Simulation summary

## In7AlP8 (F-43m)
r2SCAN+rVV10 results
bulk modulus K: 73 GPa

## Sc$_3$Mn$_7$B$_2$ (R-3m)
r²SCAN results
heat of formation: -0.23 eV per atom

## CuNb2Sb3 (P-4m2), +0.75% uniaxial strain along [001]
r²SCAN results
remark: without LO-TO splitting
highest optical phonon frequency at Γ: 219 cm-1

## Bi$_2$TiO$_5$ (Cmc2$_1$)
r²SCAN results
remark: signs depend on the cell's orientation
d$_{15}$: -6.6 pC/N
d$_{24}$: 22.3 pC/N
d$_{31}$: 6.7 pC/N
d$_{32}$: 13.6 pC/N
d$_{33}$: 25.3 pC/N

## MgCrO$_4$(110) surface (Cmcm), outermost layer O, subsurface Cr and 2 O
r²SCAN results
displacement of surface oxygen atoms away from the middle of the slab: -0.10 Å

## Si$_5$C$_2$Ge$_2$Sn (R3m)
LDA results
remark: doubtful: it includes the strain energy of another functional's geometry
heat of formation: 0.46 eV per atom

## Nd$_2$O$_2$S (P-3m1), hole carriers
HSE06 results
Seebeck coefficient α for a doping density of 1e+18/cm³ at 300 K: 614 μV K⁻¹
Seebeck coefficient α for a doping density of 1e+19/cm³ at 300 K: 416 μV K⁻¹
Seebeck coefficient α for a doping density of 1e+20/cm³ at 300 K: 224 μV K⁻¹
Seebeck coefficient α for a doping density of 1e+21/cm³ at 300 K: 68 μV K⁻¹

## TiVCrFe (P4mm)
r²SCAN results
avg. Bader vol. (Ti): 10.5 Å3
avg. Bader vol. (V): 11.3 Å3
avg. Bader vol. (Cr): 15.2 Å3
avg. Bader vol. (Fe): 16.1 Å3

## BaIrBi$_2$ (Cmcm)
r2SCAN+rVV10 results
average Ba Bader charge: 1.28 e
average Ir Bader charge: -1.05 e
average Bi Bader charge: -0.11 e

## ScPtIn (P-62m)
PBEsol with spin–orbit coupling results
unscreened plasma frequency: 3.3 eV
Fermi-surface rms of the electron group velocity: 0.33 ×10⁶ m/s
total density of states at E$_F$ (spin up + spin down): 0.72 per eV per atom
total e–ph coupling constant: 0.57
electron-phonon coupling parameter for transport: 0.68
phonon energy at which the cumulative transport electron-phonon coupling reaches half its total: 8.6 meV

## Ba$_2$CuSn$_2$F$_{14}$ (C2/c)
r²SCAN results
site-projected magnetic moment of Cu: 0.74 μB

## BiInS (C2/m)
HSE06 with spin–orbit coupling results
electron band mass: 0.14 m0

## Sc$_3$Zr (P2$_1$/m)
r²SCAN results
theoretical bandgap energy: 0.00 eV

## CdZn$_2$Be$_2$Te$_5$ (I-42d)
r2SCAN+rVV10 results
volumetric mass density: 5.58 g/cm^3
atomization energy per atom: 2.98 eV per atom

## MnInGaS$_4$ (R3m)
r2SCAN+rVV10 results
EFG V$_{zz}$ (Mn): 4.86 ×10²¹ V/m²
manganese electric field gradient (EFG) asymmetry parameter: 0.17
magnitude of the Mn quadrupole coupling constant: 38.8 MHz
maximum manganese nuclear quadrupole resonance (NQR) frequency: 11.6 MHz
EFG V$_{zz}$ (In): 3.11 ×10²¹ V/m²
indium electric field gradient (EFG) asymmetry parameter: 0.12

## Cu$_2$BeSiTe$_4$ (I-42m), at 300 kelvin
r2SCAN+rVV10 results
median mean free path (MFP) of heat-conducting phonons: 180 nm
median phonon group velocity (heat-carrying modes): 2.0 km/s
median phonon lifetime (heat-carrying modes): 75 ps

## Sr2ZnUO6 (P21/c)
r2SCAN shifted to the HSE06 gap results
direct absorption edge (α = 1 μm⁻¹): 4.60 eV
theoretical absorption edge offset above E$_g$: 0.94 eV
direct absorption edge (α = 10 μm⁻¹): 4.91 eV
direct optical absorption coefficient α at λ = 589 nm: 0.00 per μm
maximum theoretical PV efficiency for a 0.5-micrometer-thick absorber (direct absorption only): 0.1 %

## film of vanadium aluminum carbide (0001) on lead sulfide (100)
r2SCAN+rVV10 results
minimum interfacial distance: 2.28 Å
interface dipole Δ: 0.59 eV

## BaSrIn$_4$O$_8$ (Pm), under 12 GPa
DD-RSH-CAM results
theoretical bandgap energy: 5.21 eV

## La2Ru2Ga3 (P-1)
r²SCAN results
ρλ figure of merit along the worst transport axis: 28.3 ×10⁻¹⁶ Ω m²

## Rb$_2$PbCr$_2$O$_8$(01-12) surface (R-3m), outermost layer Rb, subsurface O and O, from the bulk band edges
r²SCAN results
surface ionisation energy: 5.25 eV

## CaCrIn$_5$ (P4/mmm)
r²SCAN results
site-projected magnetic moment of Ca: -0.05 μB
site-projected magnetic moment of Cr: 3.58 μB

## W3Si2 (P4/mbm)
optB88-vdW results
density of states within about 0.2 eV of the Fermi energy: 0.602 states/eV per atom

## RbAuSe (Cmcm), H interstitial defect
r2SCAN+rVV10 with HSE06 band edges results
trap level E$_t$ − E$_v$ (+/0): 1.10 eV
trap depth E$_c$ − E$_t$ (+/0): 1.55 eV
trap level E$_t$ − E$_v$ (0/-): 1.20 eV
trap depth E$_c$ − E$_t$ (0/-): 1.46 eV